Calculated properties

formula	symmetry	theory	total spin moment [μB/formula unit]
ZrSi3S8	P21/c	r²SCAN+rVV10	0.00
YNbPd2Se5	Amm2, no. 38	r²SCAN+rVV10	0.00
tin(II) chloride fluoride	Pnma, no. 62	r²SCAN+rVV10	0.00
RbUPuO6	C2/m, no. 12	r²SCAN+U	3.00